Simulation summary

Calculations on H1 K3 O8 S2 in C2/c with r²SCAN yield a C44 of 19.0 GPa, a C55 of 16.4 GPa, a C66 of 12.2 GPa, a C15 of 0.3 GPa, a C25 of 6.3 GPa and a C35 of -2.0 GPa.